With DFT-r2SCAN, we obtain for ZrPd7Sb2 (space group I4/mmm) a minimum Pd–Sb interatomic distance of 2.69 Å, a Pd–Pd nearest-neighbor distance of 2.82 Å and a minimum Zr–Pd interatomic distance of 2.82 Å.
Calculations on V2FePd6 (space group Fmmm) with r²SCAN + SOC yield a magnetocrystalline anisotropy constant of 0.78 MJ/m³ and a magnetic anisotropy ΔE of 0.21 meV per magnetic atom.
Calculations on Ti2NbMn3 (space group P4/mmm) (uniaxial [001] strain of -2.25%) with DFT-PBEsol yield a computed Eg of 0.00 eV.
With MS2, we obtain for ZnNi2Sb (space group Fm-3m) (remark: doubtful: it includes the strain energy of another functional's geometry) an enthalpy of formation of -0.12 eV per atom.